DFT results

According to r²SCAN, with a whole hole, Fe2Ti2Ba2As4O (I4/mmm, #139) (remark: may be 1 to 2 eV off in a magnet with no gap) has an O K-edge first-peak energy with a full core hole of 531.7 eV, an O K-edge energy at the first inflection point (full core hole) of 531.1 eV and an energy of the strongest O K-edge peak (full core hole) of 531.7 eV.